DFT results

Q: What does r2SCAN give for Ni₂YP₂ [P4/nmm]?
A: The elastic constant (C11) is 231 GPa, the elastic constant (C12) is 106 GPa, the elastic constant (C13) is 115 GPa, the elastic constant (C33) is 254 GPa, the elastic constant (C44) is 89.7 GPa and the elastic constant (C66) is 55.7 GPa.

Q: What does r2SCAN give for Zr2RhGe2 [C2/m]?
A: The elastic constant (C46) is 3.4 GPa.

Q: What does r2SCAN+rVV10 give for C4H4CoN2O6V2 [C2/c]?
A: The elastic constant (C11) is 115 GPa, the elastic constant (C12) is 39.4 GPa, the elastic constant (C13) is 61.4 GPa, the elastic constant (C22) is 71.4 GPa, the elastic constant (C23) is 16.3 GPa and the elastic constant (C33) is 105 GPa.

Task: estimate the r2SCAN result for BaHo4Si5O17 [P21/m].
Answer: elastic constant (C44) 46.6 GPa, elastic constant (C55) 64.7 GPa, elastic constant (C66) 66.9 GPa, elastic constant (C15) 9.9 GPa, elastic constant (C25) 19.3 GPa and elastic constant (C35) -17.9 GPa

Task: estimate the r2SCAN result for FeAs4 [C2221].
Answer: elastic constant (C44) 56.1 GPa, elastic constant (C55) 79.1 GPa and elastic constant (C66) 114 GPa

Q: What does r2SCAN give for PtCu7 [Fm-3m]?
A: The elastic constant (C11) is 226 GPa, the elastic constant (C12) is 153 GPa and the elastic constant (C44) is 100 GPa.

Task: estimate the r2SCAN result for monoclinic europium(III) oxide.
Answer: elastic constant (C46) 5.0 GPa

Task: estimate the r2SCAN result for TlS₂IO₈ [C2/m].
Answer: elastic constant (C46) -5.2 GPa

Q: What does r2SCAN+rVV10 give for C₁₁H₈O₄ [P1̄]?
A: The elastic constant (C11) is 16.1 GPa, the elastic constant (C12) is 12.0 GPa, the elastic constant (C13) is 6.8 GPa, the elastic constant (C22) is 19.1 GPa, the elastic constant (C23) is 12.2 GPa and the elastic constant (C33) is 28.4 GPa.

Q: What does r2SCAN give for CuAsOSe [P2₁]?
A: The elastic constant (C11) is 55.5 GPa, the elastic constant (C12) is 18.7 GPa, the elastic constant (C13) is 19.4 GPa, the elastic constant (C22) is 61.1 GPa, the elastic constant (C23) is 6.3 GPa and the elastic constant (C33) is 38.0 GPa.

Task: estimate the r2SCAN result for MoP4 [C2/c].
Answer: elastic constant (C44) 69.6 GPa, elastic constant (C55) 85.4 GPa, elastic constant (C66) 163 GPa, elastic constant (C15) 17.0 GPa, elastic constant (C25) -12.0 GPa and elastic constant (C35) 28.4 GPa

Q: What does r2SCAN give for CoV2S4 [C2/m]?
A: The elastic constant (C46) is 2.9 GPa.